Al4CuTi (No. 156)
functional: r2SCAN meta-GGA
volume of the unit cell: 92.26 Å³
number of formula units Z: 1
volume per atom: 15.38 Å³

As4Sc5Te (No. 71)
functional: DFT (PBEsol)
unit cell volume (Z = 2): 415.5 Å³
volume per atom: 20.77 Å³

Hg3Rb5 (No. 156)
functional: PET-OMAD-S (machine-learned potential)
unit cell volume (8 atoms): 469.5 Å³

Ga6RhSr (No. 123)
functional: DFT (PBEsol)
unit cell volume (8 atoms): 150.5 Å³